Computed values

With r²SCAN, we obtain for VCo<sub>2</sub>Ni [R-3m] a 3d-projected electron count per V site in the occupied bands of 3.9, a band center ε_3d − E<sub>F</sub> of occupied V states of -2.76 eV, a 3d-projected electron count per Co site in the occupied bands of 7.8, a band center ε_3d − E<sub>F</sub> of occupied Co states of -2.46 eV, a 3d-projected electron count per Ni site in the occupied bands of 8.8 and a band center ε_3d − E<sub>F</sub> of occupied Ni states of -2.49 eV.
With r²SCAN, we obtain for BaAgScSeS<sub>2</sub> [Cmcm] a 4d-projected electron count per Ag site in the occupied bands of 9.7, a mean energy of the filled silver 4d states measured from the valence band edge of -4.17 eV, a 5p-projected electron count per Ba site in the occupied bands of 6.0, a mean energy of the filled barium 5p states measured from the valence band edge of -13.03 eV, a 3d-projected electron count per Sc site in the occupied bands of 1.6 and a 4p-projected electron count per Se site in the occupied bands of 5.0.
Calculations on LaCu2Si2 [I4/mmm] with r²SCAN yield a 5d-projected electron count per La site in the occupied bands of 2.4, a band center ε_5d − E<sub>F</sub> of occupied La states of -2.84 eV, a 4f-projected electron count per La site in the occupied bands of 0.2, a band center ε_4f − E<sub>F</sub> of occupied La states of -2.08 eV, a 3d-projected electron count per Cu site in the occupied bands of 9.7 and a band center ε_3d − E<sub>F</sub> of occupied Cu states of -3.56 eV.
Calculations on Mn<sub>4</sub>GaAlC<sub>2</sub> [P-6m2] with r²SCAN yield a 3p-projected electron count per Al site in the occupied bands of 2.4, a band center ε_3p − E<sub>F</sub> of occupied Al states of -3.79 eV, a 2p-projected electron count per C site in the occupied bands of 3.4 and a band center ε_2p − E<sub>F</sub> of occupied C states of -5.30 eV.
Calculations on YCuZn<sub>4</sub> [Pmma] with r²SCAN yield a 4d-projected electron count per Y site in the occupied bands of 2.8, a band center ε_4d − E<sub>F</sub> of occupied Y states of -1.99 eV, a 3d-projected electron count per Cu site in the occupied bands of 9.8, a band center ε_3d − E<sub>F</sub> of occupied Cu states of -3.53 eV, a 3d-projected electron count per Zn site in the occupied bands of 10 and a band center ε_3d − E<sub>F</sub> of occupied Zn states of -7.36 eV.
With r²SCAN, we obtain for K2LiV5O14·5H2O [P-1] a 1s-projected electron count per H site in the occupied bands of 0.3 and a mean energy of the filled hydrogen 1s states measured from the valence band edge of -6.22 eV.
Calculations on La<sub>3</sub>HfN<sub>4</sub> [Cmmm] with r²SCAN yield a 2p-projected electron count per N site in the occupied bands of 4.0 and a band center ε_2p − E<sub>F</sub> of occupied N states of -2.81 eV.
Calculations on IrCu4Zn3 [Immm] with r²SCAN yield a 5d-projected electron count per Ir site in the occupied bands of 8.6, a band center ε_5d − E<sub>F</sub> of occupied Ir states of -2.62 eV, a 3d-projected electron count per Cu site in the occupied bands of 9.8, a band center ε_3d − E<sub>F</sub> of occupied Cu states of -3.11 eV, a 3d-projected electron count per Zn site in the occupied bands of 10 and a band center ε_3d − E<sub>F</sub> of occupied Zn states of -7.54 eV.
Calculations on In<sub>2</sub>S<sub>5</sub> [C2/c] with r2SCAN+rVV10 yield a 5s-projected electron count per In site in the occupied bands of 1.0, a mean energy of the filled indium 5s states measured from the valence band edge of -6.29 eV, a 5p-projected electron count per In site in the occupied bands of 1.5, a 3p-projected electron count per S site in the occupied bands of 4.4 and a mean energy of the filled sulfur 3p states measured from the valence band edge of -3.11 eV.
With r²SCAN, we obtain for Y2Pt4P3 [I-4m2] a 4d-projected electron count per Y site in the occupied bands of 2.1, a band center ε_4d − E<sub>F</sub> of occupied Y states of -3.50 eV, a 5d-projected electron count per Pt site in the occupied bands of 8.8, a band center ε_5d − E<sub>F</sub> of occupied Pt states of -4.23 eV, a 3p-projected electron count per P site in the occupied bands of 3.7 and a band center ε_3p − E<sub>F</sub> of occupied P states of -5.32 eV.
Calculations on PbBe<sub>2</sub>(PO<sub>4</sub>)<sub>2</sub> [P2<sub>1</sub>/c] with r²SCAN yield a 2p-projected electron count per O site in the occupied bands of 5.0 and a mean energy of the filled oxygen 2p states measured from the valence band edge of -2.84 eV.
Calculations on RbBaAsI6 [P312] with r2SCAN+rVV10 yield a 4p-projected electron count per Rb site in the occupied bands of 6.0, a mean energy of the filled rubidium 4p states measured from the valence band edge of -9.85 eV, a 5p-projected electron count per Ba site in the occupied bands of 6.0, a mean energy of the filled barium 5p states measured from the valence band edge of -11.97 eV, a 4s-projected electron count per As site in the occupied bands of 2.0 and a mean energy of the filled arsenic 4s states measured from the valence band edge of -9.73 eV.
With r2SCAN+U, we obtain for LaCuMgFeO<sub>6</sub> [Pc] a 3d-projected electron count per Fe site in the occupied bands of 5.6, a mean energy of the filled iron 3d states measured from the valence band edge of -5.47 eV, a 2p-projected electron count per O site in the occupied bands of 5.0 and a mean energy of the filled oxygen 2p states measured from the valence band edge of -2.46 eV.
Calculations on Ba<sub>2</sub>Pd<sub>4</sub>AuSn<sub>3</sub> [P-4m2] with r²SCAN yield a 5p-projected electron count per Ba site in the occupied bands of 6.0, a band center ε_5p − E<sub>F</sub> of occupied Ba states of -13.47 eV, a 4d-projected electron count per Pd site in the occupied bands of 9.4, a band center ε_4d − E<sub>F</sub> of occupied Pd states of -2.96 eV, a 5d-projected electron count per Au site in the occupied bands of 9.8 and a band center ε_5d − E<sub>F</sub> of occupied Au states of -4.09 eV.
With r2SCAN+U, we obtain for LiCe<sub>2</sub>TiO<sub>6</sub> [P2<sub>1</sub>/c] a 2p-projected electron count per O site in the occupied bands of 4.8 and a mean energy of the filled oxygen 2p states measured from the valence band edge of -3.73 eV.
Calculations on TaVIr2Si2 [Pm] with r²SCAN yield a 5d-projected electron count per Ta site in the occupied bands of 3.9, a mean energy of the filled tantalum 5d states measured from the valence band edge of -2.72 eV, a 3d-projected electron count per V site in the occupied bands of 3.8, a mean energy of the filled vanadium 3d states measured from the valence band edge of -1.73 eV, a 5d-projected electron count per Ir site in the occupied bands of 7.9 and a mean energy of the filled iridium 5d states measured from the valence band edge of -3.61 eV.
Calculations on LiInNpCl<sub>6</sub> [P-31c] with r2SCAN+U yield a 5s-projected electron count per In site in the occupied bands of 1.9, a mean energy of the filled indium 5s states measured from the valence band edge of -1.72 eV, a 5p-projected electron count per In site in the occupied bands of 0.6, a 6d-projected electron count per Np site in the occupied bands of 2.1, a 5f-projected electron count per Np site in the occupied bands of 3.8 and a mean energy of the filled neptunium 5f states measured from the valence band edge of -1.67 eV.
Calculations on Ti2CrNi [P4/mmm] with r²SCAN yield a 3d-projected electron count per Ti site in the occupied bands of 2.9, a band center ε_3d − E<sub>F</sub> of occupied Ti states of -1.95 eV, a 3d-projected electron count per Cr site in the occupied bands of 5.3, a band center ε_3d − E<sub>F</sub> of occupied Cr states of -1.67 eV, a 3d-projected electron count per Ni site in the occupied bands of 8.8 and a band center ε_3d − E<sub>F</sub> of occupied Ni states of -2.54 eV.
With r2SCAN+rVV10, we obtain for MnSnSe<sub>3</sub> [P2<sub>1</sub>/m] a 3d-projected electron count per Mn site in the occupied bands of 5.3, a band center ε_3d − E<sub>F</sub> of occupied Mn states of -3.31 eV, a 5s-projected electron count per Sn site in the occupied bands of 1.4, a band center ε_5s − E<sub>F</sub> of occupied Sn states of -7.39 eV, a 5p-projected electron count per Sn site in the occupied bands of 2.0 and a 4p-projected electron count per Se site in the occupied bands of 4.6.
Calculations on Cs<sub>3</sub>CaCd<sub>2</sub>F<sub>9</sub> [P-3m1] with r²SCAN yield a 5p-projected electron count per Cs site in the occupied bands of 5.9, a mean energy of the filled cesium 5p states measured from the valence band edge of -4.87 eV, a 4d-projected electron count per Cd site in the occupied bands of 9.9, a mean energy of the filled cadmium 4d states measured from the valence band edge of -4.85 eV, a 2p-projected electron count per F site in the occupied bands of 5.8 and a mean energy of the filled fluorine 2p states measured from the valence band edge of -1.34 eV.
Calculations on Sm<sub>2</sub>BiO<sub>2</sub> [I4/mmm] with r²SCAN yield a 5d-projected electron count per Sm site in the occupied bands of 1.4, a band center ε_5d − E<sub>F</sub> of occupied Sm states of -4.30 eV, a 6s-projected electron count per Bi site in the occupied bands of 1.8, a band center ε_6s − E<sub>F</sub> of occupied Bi states of -10.51 eV, a 6p-projected electron count per Bi site in the occupied bands of 3.8 and a band center ε_6p − E<sub>F</sub> of occupied Bi states of -1.85 eV.
Calculations on C<sub>10</sub>H<sub>4</sub>N<sub>2</sub>S<sub>4</sub> [P2<sub>1</sub>/c] with r2SCAN+rVV10 yield a 3p-projected electron count per S site in the occupied bands of 3.7 and a mean energy of the filled sulfur 3p states measured from the valence band edge of -4.12 eV.
Calculations on InBi2 [P21/m] with r2SCAN+rVV10 yield a 5s-projected electron count per In site in the occupied bands of 1.4, a band center ε_5s − E<sub>F</sub> of occupied In states of -4.83 eV, a 5p-projected electron count per In site in the occupied bands of 1.7, a 6s-projected electron count per Bi site in the occupied bands of 1.8, a band center ε_6s − E<sub>F</sub> of occupied Bi states of -10.73 eV and a 6p-projected electron count per Bi site in the occupied bands of 3.1.
With r²SCAN, we obtain for Gd<sub>2</sub>GeMoO<sub>8</sub> [I-4] a 5d-projected electron count per Gd site in the occupied bands of 1.1, a mean energy of the filled gadolinium 5d states measured from the valence band edge of -3.00 eV, a 4f-projected electron count per Gd site in the occupied bands of 7.1, a mean energy of the filled gadolinium 4f states measured from the valence band edge of -2.26 eV, a 4s-projected electron count per Ge site in the occupied bands of 0.6 and a mean energy of the filled germanium 4s states measured from the valence band edge of -6.25 eV.
With r²SCAN, we obtain for YIrSi [P2<sub>1</sub>/c] a 4d-projected electron count per Y site in the occupied bands of 2.1, a band center ε_4d − E<sub>F</sub> of occupied Y states of -2.85 eV, a 5d-projected electron count per Ir site in the occupied bands of 8.1, a band center ε_5d − E<sub>F</sub> of occupied Ir states of -3.25 eV, a 3p-projected electron count per Si site in the occupied bands of 2.9 and a band center ε_3p − E<sub>F</sub> of occupied Si states of -3.89 eV.
Calculations on Ir2Zn5Ga [Immm] with r²SCAN yield a 4p-projected electron count per Ga site in the occupied bands of 2.5 and a band center ε_4p − E<sub>F</sub> of occupied Ga states of -4.35 eV.
With r²SCAN, we obtain for V12CrSn3 [Pmmm] a 3d-projected electron count per V site in the occupied bands of 4.0, a band center ε_3d − E<sub>F</sub> of occupied V states of -1.53 eV, a 3d-projected electron count per Cr site in the occupied bands of 5.1, a band center ε_3d − E<sub>F</sub> of occupied Cr states of -1.91 eV, a 5s-projected electron count per Sn site in the occupied bands of 1.3 and a band center ε_5s − E<sub>F</sub> of occupied Sn states of -8.63 eV.
With r²SCAN, we obtain for La<sub>2</sub>Pd<sub>5</sub>Si<sub>2</sub> [P4/mmm] a 5d-projected electron count per La site in the occupied bands of 2.1, a band center ε_5d − E<sub>F</sub> of occupied La states of -2.94 eV, a 4f-projected electron count per La site in the occupied bands of 0.2, a band center ε_4f − E<sub>F</sub> of occupied La states of -2.59 eV, a 4d-projected electron count per Pd site in the occupied bands of 9.3 and a band center ε_4d − E<sub>F</sub> of occupied Pd states of -3.34 eV.
With r²SCAN, we obtain for Sr<sub>4</sub>ZnIn<sub>2</sub> [R-3m] a 3d-projected electron count per Zn site in the occupied bands of 10, a band center ε_3d − E<sub>F</sub> of occupied Zn states of -7.09 eV, a 5s-projected electron count per In site in the occupied bands of 1.7, a band center ε_5s − E<sub>F</sub> of occupied In states of -5.08 eV, a 5p-projected electron count per In site in the occupied bands of 3.5 and a band center ε_5p − E<sub>F</sub> of occupied In states of -0.84 eV.
With r²SCAN, we obtain for Ti2NbMo [Cmcm] a 3d-projected electron count per Ti site in the occupied bands of 2.8, a band center ε_3d − E<sub>F</sub> of occupied Ti states of -1.39 eV, a 4d-projected electron count per Nb site in the occupied bands of 4.4, a band center ε_4d − E<sub>F</sub> of occupied Nb states of -1.67 eV, a 4d-projected electron count per Mo site in the occupied bands of 5.4 and a band center ε_4d − E<sub>F</sub> of occupied Mo states of -1.96 eV.
With r2SCAN+rVV10, we obtain for CsHoS<sub>2</sub> [P6<sub>3</sub>/mmc] a 5p-projected electron count per Cs site in the occupied bands of 5.9, a mean energy of the filled cesium 5p states measured from the valence band edge of -7.97 eV, a 5d-projected electron count per Ho site in the occupied bands of 1.8, a 3p-projected electron count per S site in the occupied bands of 4.9 and a mean energy of the filled sulfur 3p states measured from the valence band edge of -1.39 eV.
Calculations on Y3Mg2AgAu2In [Amm2] with r²SCAN yield a 4d-projected electron count per Y site in the occupied bands of 2.2, a band center ε_4d − E<sub>F</sub> of occupied Y states of -2.06 eV, a 4d-projected electron count per Ag site in the occupied bands of 9.8, a band center ε_4d − E<sub>F</sub> of occupied Ag states of -5.46 eV, a 5d-projected electron count per Au site in the occupied bands of 9.6 and a band center ε_5d − E<sub>F</sub> of occupied Au states of -5.08 eV.